crystal, method, result
orthorhombic CuSe2 (101) on top of cubic ZrN (100), r²SCAN+rVV10, work of separation 2.11 J/m²; shortest distance across 2.62 Å; contact potential 3.17 eV
I41/amd ScVO4(101) on F-43m Li2AgSb(110), r²SCAN+rVV10, work of separation 1.09 J/m²; shortest distance across 1.83 Å; interface dipole -0.47 eV
cubic Ar (111) on top of orthorhombic LaGaO3 (110), r²SCAN+rVV10, work of separation 0.173 J/m²; shortest distance across 3.27 Å; interface dipole -0.275 eV
hexagonal ZrB2 (10-11) on top of orthorhombic CuTe (001), r²SCAN+rVV10, work of separation 0.843 J/m²; shortest distance across 2.38 Å; contact potential -0.569 eV